First-principles data

- Mg4Se3S (space group R3m): AMSET without the carriers' screening of phonons (r2SCAN's bands fitted to HSE06's, with spin-orbit coupling) relative contribution of polar optical phonons to electron scattering in the pure crystal at 900 K 96 %, AMSET peak σS² along the most favourable axis divided by σS² along the least favourable axis at equal n-type doping and 900 K 1.0, maximum n-type power factor along the best axis at 900 K (AMSET) 3.8 μW/(cm K²), σ (AMSET, ne = 10¹⁹ cm⁻³, T = 900 K) 43 S/cm, μn from AMSET at 900 K and 10¹⁹ electrons/cm³ 27 cm2/V·s